{"compound": "SrRuIrAs2", "space_group": "I-4m2", "method": "PBEsol", "volume of the conventional unit cell (Z = 2) [Å³]": 195.2}
{"compound": "SrAs", "space_group": "P-62m", "method": "r²SCAN+rVV10", "volume of the conventional unit cell (12 atoms) [Å³]": 366.7}
{"compound": "K2MoO4", "space_group": "C2/m, No. 12", "method": "r²SCAN", "volume of the conventional unit cell [Å³]": 506.2, "number of atoms in the cell": 28, "volume per atom [Å³]": 18.08}
{"compound": "ZrAl2", "space_group": "P6_222, No. 180", "method": "HSE06", "volume of the conventional unit cell [Å³]": 174.9, "number of atoms in the cell": 9}
{"compound": "Hf4AlC2Te", "space_group": "P-6m2, No. 187", "method": "MACE-MPA-0 (machine-learned potential)", "volume of the conventional unit cell [Å³]": 136.5, "number of formula units Z": 1}
{"compound": "Y5S6", "space_group": "C2/m, No. 12", "method": "PBEsol", "volume of the conventional unit cell (22 atoms) [Å³]": 482.8}
{"compound": "Cd2Hg3SeTe4", "space_group": "C2, No. 5", "method": "r²SCAN", "volume of the conventional unit cell [Å³]": 682.6, "number of formula units Z": 2}
{"compound": "Sc3CoNi2", "space_group": "P4/mmm, No. 123", "method": "PBEsol", "volume of the conventional unit cell (6 atoms) [Å³]": 89.98, "volume per atom [Å³]": 15.00}
{"compound": "ZrZnAl2", "space_group": "I4/mmm, No. 139", "method": "r²SCAN", "volume of the conventional unit cell (Z = 4) [Å³]": 272.0}
{"compound": "HfTe", "space_group": "P-6m2, No. 187", "method": "r²SCAN", "volume of the conventional unit cell [Å³]": 46.88, "number of formula units Z": 1}
{"compound": "Cu2Ga2SiGeSe8", "space_group": "C2", "method": "PBEsol", "volume of the conventional unit cell [Å³]": 639.9, "number of formula units Z": 2, "volume per atom [Å³]": 22.85}
{"compound": "YNiIn2", "space_group": "Cmcm, No. 63", "method": "r²SCAN", "volume of the conventional unit cell (Z = 4) [Å³]": 329.4}
{"compound": "Cu2HgBeO5", "space_group": "Cmcm, No. 63", "method": "r²SCAN+rVV10", "volume of the conventional unit cell (36 atoms) [Å³]": 383.8}
{"compound": "Y3Sc3In2N8", "space_group": "P2/m, No. 10", "method": "PBEsol", "volume of the conventional unit cell [Å³]": 203.6, "number of atoms in the cell": 16}
{"compound": "AlSiO2N", "space_group": "Pca2_1, No. 29", "method": "r²SCAN", "volume of the conventional unit cell (Z = 4) [Å³]": 249.4}
{"compound": "Gd3TiO6", "space_group": "Ia-3, No. 206", "method": "r²SCAN+U", "volume of the conventional unit cell [Å³]": 1159, "number of atoms in the cell": 80}